{"compound": "ScZrFeCo", "space_group": "P4mm, tetragonal", "method": "r2SCAN", "atomic volume [A^3/atom]": 15.9}
{"compound": "amorphous Ti49Ta31Al20 oxide", "method": "r2SCAN+rVV10", "remark": "a learned potential made the glass", "mean Z*_Al [e]": 3.34, "mean Z*_O [e]": -2.41, "mean Z*_Ta [e]": 6.07, "mean Z*_Ti [e]": 4.92}
{"compound": "PbAcO₂Br", "space_group": "I4mm, tetragonal", "method": "r2SCAN", "non-SOC r2SCAN band gap [eV]": 3.01}
{"compound": "Cr₂Pd₈Si", "space_group": "Immm, orthorhombic", "method": "r2SCAN", "atomic volume [A^3/atom]": 15.0}
{"compound": "FeRh₂Al₃", "space_group": "P4/mmm, tetragonal", "system": "shear strain of +3.6% between the [100] and [001] directions", "method": "OFR2", "DOS near E_F (about ±0.2 eV) [states/eV per atom]": 0.439, "strain energy per atom [meV atom⁻¹]": 6.744, "shear stress [GPa]": 4.777}
{"compound": "RbTl₂RuF₈", "space_group": "P2/m, monoclinic", "method": "r2SCAN", "energy above hull (E_hull) [meV atom⁻¹]": 89, "E_coh per atom [eV per atom]": 3.69, "mass per unit volume [g/cm3]": 5.11, "formation energy with SOC [eV per atom]": -2.139}
{"compound": "ZnAlPSe", "space_group": "Pmm2", "method": "r2SCAN", "atomic volume [A^3/atom]": 21.5}
{"compound": "Ba8PtSi2O14", "space_group": "C2/m", "system": "electrons", "method": "r2SCAN with spin–orbit coupling", "maximum PF/τ at 300 K [×10¹⁰ W/(m K² s)]": 7.9, "maximum PF/τ at 600 K [×10¹⁰ W/(m K² s)]": 7.6, "maximum PF/τ at 900 K [×10¹⁰ W/(m K² s)]": 6.2}
{"compound": "Ta₂O₅", "space_group": "C2/m, monoclinic", "method": "r2SCAN shifted to the HSE06 gap", "threshold energy for direct absorption of 1 per micrometer [eV]": 4.91, "theoretical energy difference ΔE (absorption onset minus band gap) [eV]": 0.20, "threshold energy for direct absorption of 10 per micrometer [eV]": 5.28, "589 nm absorption coefficient due to k-conserving transitions [per μm]": 0.00, "ideal solar conversion efficiency of a 0.5 micron thick PV cell without phonon-assisted absorption [%]": 0.0}
{"compound": "InGa₂BSb₄", "space_group": "R3m, rhombohedral", "method": "HSE06", "theoretical E_gap [eV]": 0.00}
{"compound": "MgNi₁₅Sn₄", "space_group": "P4/mmm, tetragonal", "method": "r2SCAN", "average Mg Bader charge [e]": 1.59, "average Ni Bader charge [e]": -0.26, "average Sn Bader charge [e]": 0.58}
{"compound": "IrNi", "space_group": "R-3m, rhombohedral", "system": "(10-10) slab, film thickness 3.8 Å", "method": "r2SCAN+rVV10", "vacuum work function [eV]": 4.96}